6H-perovskite ZnBa3Sb2O9 by r²SCAN → Fröhlich α (electrons) 2.00, stabilisation energy of the electron polaron 100 meV, effective mass of the electron polaron 0.48 m0, mean polar LO phonon energy 49 meV
AgBaP (No. 194) by r2SCAN+rVV10 and r2SCAN → Fröhlich α (electrons) 0.780, stabilisation energy of the electron polaron 20 meV, effective mass of the electron polaron 0.54 m0, Fröhlich coupling constant α for holes 0.521, hole-polaron binding energy E_b 14 meV, h⁺ polaron eff. mass 0.22 m0
MgPdPt2O6 (Cmmm) by r²SCAN → Fröhlich α (electrons) 0.931, stabilisation energy of the electron polaron 42 meV, Fröhlich coupling constant α for holes 1.07, hole-polaron binding energy E_b 47 meV, mean polar LO phonon energy 45 meV
GeSi2Se6 (No. 15) by r2SCAN+rVV10 and r2SCAN → Fröhlich α (electrons) 0.660, stabilisation energy of the electron polaron 21 meV, effective mass of the electron polaron 0.59 m0, mean polar LO phonon energy 31 meV
hexagonal potassium fluorosilicate by r²SCAN → Fröhlich α (electrons) 4.99, stabilisation energy of the electron polaron 213 meV, effective mass of the electron polaron 2.1 m0, Fröhlich coupling constant α for holes 20.8, mean polar LO phonon energy 40 meV
beta-copper iodide (No. 164) by r2SCAN+rVV10 and r2SCAN → Fröhlich α (electrons) 0.806, stabilisation energy of the electron polaron 11 meV, effective mass of the electron polaron 0.27 m0, Fröhlich coupling constant α for holes 2.03, hole-polaron binding energy E_b 28 meV, h⁺ polaron eff. mass 3.2 m0
LiClO4·H2O (No. 15) by r²SCAN → Fröhlich α (electrons) 3.31, stabilisation energy of the electron polaron 230 meV, effective mass of the electron polaron 1.4 m0, mean polar LO phonon energy 66 meV
AuGaTe (P21/c) by r2SCAN+rVV10 and r2SCAN → Fröhlich α (electrons) 0.149, stabilisation energy of the electron polaron 2.7 meV, effective mass of the electron polaron 0.14 m0, Fröhlich coupling constant α for holes 0.220, hole-polaron binding energy E_b 3.9 meV, h⁺ polaron eff. mass 0.25 m0